{"formula": "LaAuSeS", "sg": "Pbcm", "xc": "r²SCAN+rVV10", "volume of the conventional unit cell (Z = 4) [Å³]": 371.8}
{"formula": "ZnSi", "sg": "Pnma, no. 62", "xc": "DFT (PBEsol)", "unit cell volume [Å³]": 128.5, "number of formula units Z": 4, "volume per atom [Å³]": 16.06}
{"formula": "La3AuGeSe7", "sg": "P63, no. 173", "xc": "r²SCAN+rVV10", "cell volume [Å³]": 621.1, "number of atoms in the cell": 24}
{"formula": "zeta-V2O5", "xc": "r2SCAN meta-GGA", "unit cell volume [Å³]": 523.7, "number of formula units Z": 6}
{"formula": "FeCm2SbO7", "sg": "Imma, no. 74", "xc": "r²SCAN+U", "unit cell volume [Å³]": 567.2, "number of atoms in the cell": 44}
{"formula": "SrSnO3", "sg": "Imma, no. 74", "xc": "SevenNet-0 (machine-learned potential)", "conventional cell volume [Å³]": 275.8, "number of atoms in the cell": 20, "volume per atom [Å³]": 13.79}
{"formula": "HfAlC2", "sg": "P4/mmm, no. 123", "xc": "DFT (PBEsol)", "unit cell volume (4 atoms) [Å³]": 44.97, "volume per atom [Å³]": 11.24}
{"formula": "TaVMo", "sg": "Imma", "xc": "HSE06 hybrid DFT", "unit cell volume [Å³]": 189.2, "number of atoms in the cell": 12}
{"formula": "ZrCu", "sg": "Cm, no. 8", "xc": "r2SCAN meta-GGA", "unit cell volume (16 atoms) [Å³]": 277.8}
{"formula": "Mg5Cu", "sg": "P-62m, no. 189", "xc": "DFT (PBEsol)", "unit cell volume (6 atoms) [Å³]": 117.2}
{"formula": "La4SnSe2S", "sg": "I4/mmm, no. 139", "xc": "r²SCAN+D3(BJ)", "conventional cell volume (Z = 2) [Å³]": 468.0, "volume per atom [Å³]": 29.25}
{"formula": "SrRhHgH", "sg": "P-6m2", "xc": "DFT (PBEsol)", "unit cell volume (4 atoms) [Å³]": 71.80, "volume per atom [Å³]": 17.95}
{"formula": "BeCu3O4", "sg": "P-43m, no. 215", "xc": "N12", "unit cell volume [Å³]": 78.61, "number of atoms in the cell": 8, "volume per atom [Å³]": 9.826}
{"formula": "γ-Ni", "xc": "DFT-LDA", "unit cell volume [Å³]": 39.90, "number of atoms in the cell": 4}
{"formula": "BeZn3S3Te", "sg": "P3m1, no. 156", "xc": "PET-MAD-S 1.6 (machine-learned potential)", "conventional cell volume (Z = 1) [Å³]": 163.0, "volume per atom [Å³]": 20.37}
{"formula": "ordered Cs1.5Na1.5P", "sg": "R-3m, no. 166", "xc": "r2SCAN meta-GGA", "unit cell volume (hexagonal axes, 24 atoms) [Å³]": 929.1}
{"formula": "FeB-type YPt", "sg": "Pnma, no. 62", "xc": "DFT (PBE)", "unit cell volume [Å³]": 178.7, "number of formula units Z": 4, "volume per atom [Å³]": 22.34}
{"formula": "Zr2CN4", "sg": "P-3m1, no. 164", "xc": "r²SCAN+SOC", "volume of the unit cell (7 atoms) [Å³]": 87.95}
{"formula": "LiTiP2O7", "sg": "P21, no. 4", "xc": "r²SCAN+U", "conventional cell volume [Å³]": 268.4, "number of formula units Z": 2}
{"formula": "tetragonal LaVO4", "sg": "I41/amd", "xc": "r2SCAN meta-GGA", "unit-cell volume [Å³]": 364.7, "number of formula units Z": 4, "volume per atom [Å³]": 15.20}
{"formula": "AuSn2Sb", "sg": "R3m, no. 160", "xc": "r2SCAN meta-GGA", "cell volume V (hexagonal axes) [Å³]": 317.6, "number of formula units Z": 3}
{"formula": "KTiOF3", "sg": "Ama2, no. 40", "xc": "r²SCANh", "cell volume V (24 atoms) [Å³]": 360.5, "volume per atom [Å³]": 15.02}
{"formula": "Sr4P2ClI", "sg": "R-3m, no. 166", "xc": "r2SCAN meta-GGA", "cell volume V (hexagonal axes) [Å³]": 778.4, "number of formula units Z": 3}
{"formula": "NiPt", "sg": "R-3m", "xc": "DFT (PBE)", "unit cell volume (hexagonal axes) [Å³]": 81.43, "number of formula units Z": 3}